Computed values

Crystal  Space group  Theory  MLIP ratio of the top to the bottom of the first phonon gap (1 if gapless)  MLIP zero-point energy E_ZPE [meV atom⁻¹]  MLIP vibrational entropy S_vib at 298 K [J/(mol K)]
orthorhombic Mg4HfN4  Pnnm, #58  PET-MAD, harmonic, on a structure that the potential relaxed and DFT didn't  1  70.8  147.6
trigonal Ti3AlP4  P3m1, #156  PET-MAD, harmonic, on a structure that the potential relaxed and DFT didn't  1  51.8  176.8